Simulation summary

Formula; Symmetry; Method; Result
BaCa2La; R3m; r²SCAN; "conventional cell volume (hexagonal axes) 556.0 Å³; number of atoms in the cell 12"
Tc₃Fe₁₃; Amm2, No. 38; r²SCAN; "conventional cell volume 389.8 Å³; number of formula units Z 2"
YTiHfIr2; I-4m2; MS-B86bl; conventional cell volume (Z = 2) 203.3 Å³
SrPbZnSb₂; Cmc2₁, No. 36; PBEsol; "conventional cell volume (Z = 4) 586.3 Å³; volume per atom 29.31 Å³"